DFT results

ZnO/Mg0.375Zn0.625O heterojunction, strained to ZnO (0001)
functional: HSE06 + spin-orbit coupling
remark: this method failed a lab check: barrier for holes
VBO (first layer relative to the second layer): 0.360 eV